r²SCAN predicts that Ca$_{2}$CoC (space group I$\bar{4}$2d) has an electron population outside the atomic regions per formula unit of 0.04.
r²SCAN gives Sc3AgGa (space group Cmcm) an electron population outside the atomic regions per formula unit of 0.28.
r²SCAN+rVV10 predicts that Rb$_{8}$PaO$_{6}$ (space group R$\bar{3}$) has an electron population outside the atomic regions per formula unit of 0.11.
r²SCAN gives Sc$_{12}$CuIn$_{3}$ (space group P4/mmm) an electron population outside the atomic regions per formula unit of 0.65.
r²SCAN gives Sc$_{8}$Cu$_{2}$Zn (space group C2/m) an electron population outside the atomic regions per formula unit of 0.41.
r²SCAN gives Sc6O (space group Pnma) an electron population outside the atomic regions per formula unit of 0.21.
r²SCAN gives Ca3NS (space group C2/c) an electron population outside the atomic regions per formula unit of 0.30.
r²SCAN predicts that Ca$_{3}$Ni$_{6}$Si$_{2}$ (space group Im$\bar{3}$m) has an electron population outside the atomic regions per formula unit of 0.20.